Simulation summary

At the r2SCAN level, FePd6Ni2 [Fmmm] shows a net magnetic moment per formula unit of 7.05 μB. At the r2SCAN level, Pr3Ni4Si4 [Immm] (remark: 4f moments left out) shows a net magnetic moment of 0.00 μB/formula unit. At the r2SCAN+rVV10 level, thallous iodide [I41/a] shows a magnetic moment of 0.00 μB per formula unit. According to r2SCAN, infinite-layer LaNiO2 has a magnetic moment per formula unit of 0.00 μB. At the PBE level, Mn2GaAl2Pb [P4mm] (remark: another spin order may be lower) shows a net magnetic moment of 4.13 μB/formula unit. At the r2SCAN level, Cs2Ba(TeO3)2 [R-3m] shows a magnetic moment per formula unit of 0.00 μB. At the r2SCAN+U level, K2CaPu3O12 [P-1] shows a total magnetic moment of 0.00 μB per formula unit. At the r2SCAN level, C14 Laves phase KAu2 [P63/mmc] shows a magnetic moment of 0.00 μB/formula unit. According to r2SCAN, CrVTiN3 [P3m1] (remark: not the ground state) has a magnetic moment of 3.94 μB per formula unit. According to r2SCAN+rVV10, Sr8As5Te [I-4] has a total spin moment of 0.00 μB/formula unit. According to r2SCAN, Mn4Ni5Si3 [Amm2] has a magnetic moment of 0.00 μB per formula unit. According to r2SCAN, In2Al3N5 [P63/mmc] has a net magnetic moment of 0.00 μB per formula unit.